Crystal; Symmetry; System; Functional; Remark; Result
rubidium copper telluride (Rb2CuTe2); C2/m; -; r²SCAN+rVV10; -; "nearest neighbours (Cu–Te) 2.46 Å; nearest neighbours (Rb–Cu) 3.68 Å; nearest neighbours (Rb–Te) 3.68 Å"
lithium tungsten oxide (Li2W2O7); P-1; interstitial O; r²SCAN with HSE06 band edges; -; "transition level above valence band (+2/+1) 1.20 eV; transition level below conduction band (+2/+1) 3.91 eV; transition level above valence band (+1/0) 1.62 eV; transition level below conduction band (+1/0) 3.49 eV; transition level above valence band (0/-2) 3.00 eV; transition level below conduction band (0/-2) 2.11 eV"
Ho3NSe3; C2/c; -; r2SCAN; -; "bulk over shear modulus 1.80; longitudinal sound speed 4.03 km/s; transverse sound speed 2.28 km/s; mean sound speed 2.53 km/s; Debye temperature 262 K; minimum lattice thermal conductivity 0.58 W/(m K)"
intermetallic FeCo4Pd8; C2/m; at 8 GPa; HSE06; -; calculated band gap 0.00 eV
intermetallic Mo5Rh6Pd; Immm; -; r2SCAN; -; "mean Bader basin volume (Mo) 13.3 Å³; mean Bader basin volume (Rh) 15.3 Å³; mean Bader basin volume (Pd) 15.1 Å³"
CaNiPd3O8; R-3m; at 600 K; r²SCAN+U; -; "frequency below which heat is carried (50%) 81 cm-1; frequency below which heat is carried (90%) 223 cm-1"
Sr2MgAsP; Cmc21; -; r²SCAN+rVV10; -; energy of formation -1.26 eV/atom
SbTeSe glass (atomic ratio Sb:Te:Se = 8:82:10); -; -; r²SCAN+rVV10; "a learned potential made the glass; this method failed its lab check; its conductivities tend to be low"; "Allen-Feldman thermal conductivity (100 K) 0.142 W/(m K); Allen-Feldman thermal conductivity (150 K) 0.147 W/(m K); Allen-Feldman thermal conductivity (200 K) 0.149 W/(m K); Allen-Feldman thermal conductivity (250 K) 0.150 W/(m K); Allen-Feldman thermal conductivity (400 K) 0.150 W/(m K); Allen-Feldman thermal conductivity (500 K) 0.151 W/(m K)"
Zn3SeS2; Cc; Zn vacancy, site 4a at 0.02 0.24 0.5; r²SCAN with HSE06 band edges; -; "zero phonon line (electron capture at charge -1) 1.79 eV; relaxation energy (electron capture at charge -1) 0.49 eV; mean phonon energy (electron capture at charge -1) 20 meV; lower bound on the Huang Rhys factor (electron capture at charge -1) 24.2; classical barrier to nonradiative capture (electron capture at charge -1) 0.86 eV; emission peak if radiative (electron capture at charge -1) 1.30 eV"
ScP2O7; P21; -; r2SCAN; -; "energy above hull 125 meV/atom; cohesive energy 5.64 eV/atom; density 2.43 g/cm³"
β-BaZrF6; -; -; r2SCAN; -; "field gradient Vzz (Ba) 9.39 ×10²¹ V/m²; field gradient's asymmetry (Ba) 0.83; quadrupole coupling size (Ba) 53.6 MHz; highest NQR line (Ba) 29.7 MHz; field gradient Vzz (Zr) 8.29 ×10²¹ V/m²; field gradient's asymmetry (Zr) 0.55"
AlN(10-10) with an IrSn2 overlayer; -; -; r2SCAN; -; interface energy 2.69 J/m²